tetragonal LaRhGa3 (space group #107) was studied in DFT (PBE), where its volume of the unit cell equals 203.1 Å³ and its number of atoms in the cell equals 10.
rhombohedral Sr2SSe (space group #160) was studied in DFT (PBEsol), where its unit cell volume (hexagonal axes) equals 341.1 Å³, its number of formula units Z equals 3 and its volume per atom equals 28.43 Å³.
B1 barium selenide was studied in DFT (PBEsol), where its volume of the unit cell (Z = 4) equals 284.8 Å³.
Within HSE06 hybrid DFT, chalcopyrite InGaP2 (space group I-42d) is found to have a cell volume of 366.1 Å³ and a number of formula units Z of 4.
Within DFT (PBE), trigonal Sn5Si7 (space group #156) is found to have a unit cell volume (Z = 1) of 318.2 Å³.
tetragonal Re2Zn (space group #139) was studied in PET-OMAD-S (machine-learned potential), where its volume of the conventional unit cell (6 atoms) equals 84.39 Å³.
NbSi7C8 (space group P3m1) was studied in PET-OMAD-S (machine-learned potential), where its cell volume V (Z = 1) equals 172.8 Å³ and its volume per atom equals 10.80 Å³.
Within DFT (PBE), orthorhombic LaMgPdHg (space group #36) is found to have a unit cell volume of 376.3 Å³, a number of atoms in the cell of 16 and a volume per atom of 23.52 Å³.
wurtzite BP (space group P63mc) was studied in DFT (PBE), where its unit cell volume (4 atoms) equals 47.01 Å³.
Within r2SCAN meta-GGA, rhombohedral La2Al3I12Br3 (space group #146) is found to have a unit cell volume (hexagonal axes) of 3986 Å³ and a number of atoms in the cell of 60.
cubic bismuth pyrostannate was studied in DFT (PBEsol), where its volume of the unit cell (Z = 8) equals 1201 Å³ and its volume per atom equals 13.64 Å³.
Within DFT (PBE), cubic ErRh2Cd (space group #225) is found to have a unit cell volume (Z = 4) of 287.4 Å³.